Simulation summary

formula  case  method  remark  result
c-BN  (S(N) + V(N)) complex  r²SCAN  S_N–v_N(0) can rearrange into a lower defect; S_N–v_N can rearrange into a lower defect  metastable (0/-) thermodynamic transition level above the valence band edge 5.06 eV
A-type La2O3  (Si(La) + H(i)) complex  HSE06  -  metastable (2+/+) thermodynamic transition level above the valence band edge 4.62 eV; metastable (2+/+) thermodynamic transition level below the conduction band edge 0.68 eV; metastable (+/0) thermodynamic transition level above the valence band edge 2.48 eV; metastable (+/0) thermodynamic transition level below the conduction band edge 2.83 eV; metastable (0/-) thermodynamic transition level above the valence band edge 5.24 eV; metastable (0/-) thermodynamic transition level below the conduction band edge 0.07 eV